Simulation summary

Calculations on La2Ce2C2Br5 in C2/m with r²SCAN+rVV10 yield a volume of the conventional unit cell (Z = 2) of 584.1 Å³ and a volume per atom of 26.55 Å³.
With SCAN, we obtain for Mn3O4 in I41/amd a volume of the unit cell of 309.4 Å³ and a number of formula units Z of 4.
With PBEsol, we obtain for tin germanide (SnGe3) in I-42d a unit cell volume of 409.1 Å³ and a number of atoms in the cell of 16.
Calculations on intermetallic K3BaMgSn in P4/nmm with r2SCAN yield a cell volume of 651.1 Å³, a number of atoms in the cell of 12 and a volume per atom of 54.26 Å³.